DFT results

When the Bi₄InTe₇(0001) surface (No. 164) (Te termination above Bi, Te and In and, on the other side, Te termination above Bi, Te and Bi) is calculated with r²SCAN+rVV10, the surface energy γ̄ (mean of top and bottom surfaces) is 0.16 J m⁻², the cleavage energy is 20.0 meV/Å^2 and the mean tensile surface stress averaged over in-plane directions is 0.2 N/m.

When Hf2Zr2Al3 (P6/mmm) is calculated with HSE06, the elastic modulus C33 is 216.8 GPa, the elastic modulus C44 is 87.17 GPa, the Poisson's ratio from the Hill-averaged bulk and shear moduli is 0.182, the polycrystalline longitudinal sound velocity is 5.621 km/s, the polycrystalline transverse sound velocity is 3.506 km/s and the elastic Debye temperature θD is 427.1 K.

We ran HSE06 with spin–orbit coupling on p-type transport in Sr₂BiSbO₆ (No. 12) and found that its thermoelectric power (TEP) at 600 K with doping of 1e+18 per cubic centimetre is 682 uV/K, its thermoelectric power (TEP) at 600 K with doping of 1e+19 per cubic centimetre is 484 uV/K, its thermoelectric power (TEP) at 600 K with doping of 1e+20 per cubic centimetre is 288 uV/K and its thermoelectric power (TEP) at 600 K with doping of 1e+21 per cubic centimetre is 107 uV/K.

When the Ti₃SiC₂(101̄2) surface (No. 194) (a half layer of Si₂C₂ termination above Ti) is calculated with r²SCAN, the outward relaxation of surface Si atoms relative to the slab center is -0.23 Å and the outward relaxation of surface C atoms relative to the slab center is -0.23 Å.

When C₁₁H₁₀O₄ (No. 2) is calculated with r²SCAN+rVV10, the C 2p orbital occupancy per atom is 2.7, the C 2p-band center vs. VBM (occupied states) is -5.04 eV, the H 1s orbital occupancy per atom is 0.7, the H 1s-band center vs. VBM (occupied states) is -5.63 eV, the O 2p orbital occupancy per atom is 4.5 and the O 2p-band center vs. VBM (occupied states) is -4.37 eV.

When Ti10VSb5 (I422) is calculated with r²SCAN, the mean Bader charge on titanium atoms is 0.93 e, the mean Bader charge on vanadium atoms is -0.68 e and the mean Bader charge on antimony atoms is -1.72 e.

We ran r²SCAN on Ca2Ru2C3 (P21/c) and found that its ωp is 2.87 eV, its √⟨v_F²⟩ is 3.85 ×10⁵ m/s, its bulk resistivity × electron mean free path is 24.9 ×10⁻¹⁶ Ω m², its smallest intraband plasma frequency is 2.13 eV, its maximum Drude plasma frequency is 3.66 eV and its resistivity–mean free path product along the best axis is 15.0 ×10⁻¹⁶ Ω m².

We ran r²SCAN on the TiNb₃N₄(110) surface (No. 221) (remark: perhaps lowered by a distortion) and found that its γ_surf is 1.84 J m⁻².

We ran r²SCAN+rVV10 on GaF₃·3H₂O (No. 160) and found that its energy separation between the two highest valence bands is 0.00 eV.

We ran r²SCAN on SrCa₃S₄ (No. 65) (at 300 K) and found that its phononic part of the thermal conductivity for heat flow along the crystallographic a axis is 10 W/(m K), its b-axis lattice thermal conductivity is 8.9 W/(m K) and its lattice thermal conductivity along [001] is 12 W/(m K).

We ran r²SCAN on La2Ga2Al (C2/m) and found that its ⟨V_Bader⟩(La) is 25.9 Å3, its ⟨V_Bader⟩(Ga) is 28.5 Å3 and its ⟨V_Bader⟩(Al) is 17.1 Å3.

When Hf₃NbN (No. 221) is calculated with r²SCAN, the V/N is 17.5 Å³/atom.